First-principles data

When B20 RuGe (P213) (on the r2SCAN structure) is calculated with RPA, the cohesive energy is 5.50 eV per atom. When cubic tricobalt tetraoxide is calculated with r2SCAN meta-GGA, the cohesive energy is 4.98 eV per atom. Measurements on it find a cohesive energy of 3162 kJ/mol (298.15 K, atomisation enthalpy at 298 K).